DFT results

According to r²SCAN, Tl2TcClF5 in I4mm, tetragonal has a magnetic moment per atom of 0.00 μB per atom.

At the r²SCAN level, Gd6AmO12 in R-3, rhombohedral shows a magnetic moment per atom of 0.00 μB per atom.

According to HSEsol, BaAgP in P-6m2 has a magnetic moment per atom of 0.00 μB per atom.

According to r2SCAN+rVV10, Mn2TiSe6 in C2/m has a magnetic moment per atom of 0.00 μB per atom.

At the r2SCAN+U+rVV10 level, SrCa2MnBr8 in P2/m, monoclinic shows a magnetic moment per atom of 0.00 μB per atom.

According to r²SCAN, Hf2Ti6WN9 in R3m, rhombohedral has a magnetic moment per atom of 0.00 μB per atom.

According to r2SCAN+U, Cs2TlVF6 in R-3m, rhombohedral has a magnetic moment per atom of 0.20 μB per atom.

According to r²SCAN, CoRh7 in Fm-3m has a magnetic moment per atom of 0.51 μB per atom.

At the r²SCAN level, Na2AgPdF6 in P1 shows a magnetic moment per atom of 0.10 μB per atom.

At the r²SCAN level, MnNp3N6 in Cmc21 shows a magnetic moment per atom of 1.00 μB per atom.

According to r²SCAN, Mn6Ge2N in P-4m2, tetragonal has a magnetic moment per atom of 0.00 μB per atom.

According to HSE, Cr2Se3 (chromium sesquiselenide) in P-31c, trigonal has a magnetic moment per atom of 1.20 μB per atom.

According to r2SCAN+U+rVV10, Tl2MnCl5 in Cm, monoclinic has a magnetic moment per atom of 0.50 μB per atom.

At the r²SCAN level, Ca2TeF2 in P-3m1, trigonal shows a magnetic moment per atom of 0.00 μB per atom.

At the r2SCAN+rVV10 level, AuPuI6 in P-1, triclinic shows a magnetic moment per atom of 0.00 μB per atom.

According to BEEF-vdW, IrRh2Co4Ni in I4/mmm has a magnetic moment per atom of 1.12 μB per atom.